## LaRuZn (#189)
r2SCAN results
⟨q_Bader⟩(La): 1.24 e
⟨q_Bader⟩(Ru): -1.15 e
⟨q_Bader⟩(Zn): -0.09 e

## Mo4N3 (Imm2)
PET-MAD-S 1.6 (machine-learned potential) results
modulus of rigidity (Hill average): 135.2 GPa
polycrystalline Young's modulus (Hill): 350.5 GPa
isotropic Poisson ratio (VRH): 0.297

## AcFeIrO6 (#149)
r2SCAN+U results
mean atomic volume: 14 Å3/atom

## Au2Ag3(0001) (#166), 11.8 Å thick film
PBEsol results
E_surf: 1.1 J/m²

## Na2Ba2UO2S4 (P-1), La on Ba's site
r2SCAN with HSE06 band edges results
remark: further charges may be stable
emission bandwidth at 300 K for hole capture by a center of charge 0: 0.42 eV

## ZrTe2 (R-3m)
r2SCAN+D3(BJ) results
a: 3.986 Å
lattice constant c: 20.91 Å
calculated density: 5.999 g/cc
mean NN distance: 2.904 Å
shortest Te–neighbor distance in the first coordination shell: 2.904 Å
distance from Te to its farthest first-shell neighbor: 2.904 Å
experiment: ZrTe2 (P-3m1): density = 6.38 g/cm³

## Fe5Cu (#65)
r2SCAN results
shortest Fe–Fe bond length: 2.46 Å
Fe–Cu nearest-neighbor distance: 2.49 Å

## Al0.6875Ga0.3125P0.625Sb0.375/GaAs interface on a (001) GaAs substrate
HSE06 + spin-orbit coupling results
CBO (second layer relative to the first layer): -0.127 eV
VBO (first layer relative to the second layer): 0.0228 eV
calculated Eg(first layer): 1.41 eV
calculated Eg(second layer): 1.30 eV

## CdBe5Se6 (#157)
HSE06 results
magnetic moment per atom: 0.0 μB/atom

## Co3Ga2Ge2 (#71)
r2SCAN results
⟨V_Bader⟩(Co): 11.8 Å3
⟨V_Bader⟩(Ga): 12.8 Å3
⟨V_Bader⟩(Ge): 14.9 Å3

## Ca2CuO3 (Immm), at 15 GPa
PBEsol results
electronic density of states near the Fermi level (within about 0.2 eV): 0.110 states/eV per atom

## HfTiAsP (P-3m1)
r2SCAN results
interband imaginary permittivity ε″ at 0.5 eV: 48
interband imaginary permittivity ε″ at 0.75 eV: 42
interband imaginary permittivity ε″ at 1 eV: 36
interband imaginary permittivity ε″ at 1.25 eV: 30
interband imaginary permittivity ε″ at 1.5 eV: 23
interband imaginary permittivity ε″ at 2 eV: 20

## 4H-SiC (P63mc), Ba on Si's site, site 2a at 0 0 0, in the growth that favours it most
r2SCAN with HSE06 band edges results
formation energy E_f of the defect with charge +2 for a Fermi level at the top of the valence band: 7.57 eV
formation energy E_f of the defect with charge +1 for a Fermi level at the top of the valence band: 8.34 eV
formation energy E_f of the defect with charge 0 for a Fermi level at the top of the valence band: 9.55 eV
formation energy E_f of the defect with charge -1 for a Fermi level at the top of the valence band: 11.20 eV
formation energy E_f of the defect with charge -2 for a Fermi level at the top of the valence band: 13.25 eV

## Ba3Ga3TaSi2O14 (#150), p-type transport
HSE06 + spin-orbit coupling results
peak relaxation-time-normalized power factor at 300 K: 7.2 ×10¹⁰ W/(m K² s)
peak relaxation-time-normalized power factor at 600 K: 7.6 ×10¹⁰ W/(m K² s)
peak relaxation-time-normalized power factor at 900 K: 7.6 ×10¹⁰ W/(m K² s)

## Li2CrVO4 (#10)
r2SCAN+U results
E above hull: 3 meV/atom
calculated density: 4.25 g/cc

## NaIF6 (#148)
r2SCAN+D3(BJ)-ATM results
lowest zone-center optical phonon frequency (negative if imaginary): -123.2 cm-1
average high-frequency dielectric constant: 2.489
n∞ (orientational average): 1.578
refractive index difference ne − no: 0.043

## WN (P63mc), started as wurtzite
LAK results
remark: doubtful: it includes the strain energy of another functional's geometry
E − E(P63mc): 87.53 meV/atom

## CoSn(10-10) (P6/mmm)/TiC(100) (Fm-3m)
r2SCAN+rVV10 results
ideal work of separation (W_sep): 2.33 J/m²
smallest cross-interface atomic separation: 1.79 Å
contact potential Vc: -0.10 eV

## Bi5Cu4S10 (#12)
r2SCAN results
ħω_p: 1.34 eV
RMS Fermi velocity: 2.00 ×10⁵ m/s
ρλ: 65.1 ×10⁻¹⁶ Ω m²
minimum plasma frequency: 0.46 eV
ħω_p (max): 1.78 eV
product of resistivity and electron mean free path along the most favourable axis: 42.8 ×10⁻¹⁶ Ω m²

## Mg2SiO4 (P-3m1), Al on Si's site
HSE06 results
remark: further charges may be stable
(-/0) acceptor level above the valence band: 1.13 eV
(-/0) acceptor level below the conduction band: 5.54 eV

## Na2NpI6 (#148)
r2SCAN+rVV10 shifted to the HSE06 gap results
calculated E_onset − Eg: 0.11 eV
lowest photon energy with direct absorption coefficient α_dir ≥ 10 μm⁻¹: 2.62 eV
α at 589 nm (direct transitions only): 0.00 per μm
ideal solar cell efficiency for a 0.5 μm thick absorber with direct absorption only: 13.4 %

## WO2 (#225), under biaxial strain of +1% in the (001) plane
PET-MAD-S 1.6 (machine-learned potential) results
lowest zone-center optical phonon frequency (negative if imaginary): 391.9 cm-1

## Pr2Pt2In (P4/mbm)
r2SCAN results
bulk modulus: 94 GPa

## LiPr(CO3)2 (#15)
r2SCAN results
C–O nearest-neighbor distance: 1.27 Å
Li–O nearest-neighbor distance: 1.86 Å
Pr–O nearest-neighbor distance: 2.49 Å